Computed values

- Na2BaTiO4 (space group I-42m): DFT-r2SCAN (remark: without LO-TO splitting) highest optical phonon frequency at Γ 724 cm^-1
- tetragonal PuNTe (space group P4/nmm, No. 129), neutral N-site vacancy, cell size N_atoms = 24: HSE06+D3(BJ) net μ_spin per cell 30.34 μ_B, largest on-site spin moment 3.737 μ_B